DFT results

At the rev-vdW-DF2 level, Y2SSe2 (space group R3m, no. 160) shows a unit cell volume (hexagonal axes) of 406.8 Å³, a number of atoms in the cell of 15 and a volume per atom of 27.12 Å³.
According to HSE06 hybrid DFT, Bi3InO6 (space group Cmc21, no. 36) has a unit cell volume of 643.2 Å³, a number of formula units Z of 4 and a volume per atom of 16.08 Å³.